First-principles data

tin diselenide (SnSe2) (I-42d, No. 122) | PET-OMAD-S (machine-learned potential) (remark: doubtful: it relaxed to a cell whose proportions differ from the given one's by over 8%) | unit-cell volume (Z = 4) 357.6 Å³ | volume per atom 29.80 Å³
ThCu2 (P6/mmm, No. 191) | DFT-r2SCAN | unit cell volume (Z = 1) 57.57 Å³